monoclinic RbKNaGaCl$_6$ in P2$_1$ by DFT-r2SCAN → stabilization energy due to electron self-trapping 1.28 eV, electron polaron level below the CBM 2.88 eV, electron self-trapping energy at a metal or metalloid site 1.28 eV
triclinic CsAs$_3$O$_6$ in P$\bar{1}$ by r²SCAN+rVV10 → stabilization energy due to electron self-trapping 1.09 eV, electron polaron level below the CBM 3.19 eV, electron self-trapping energy at a metal or metalloid site 1.09 eV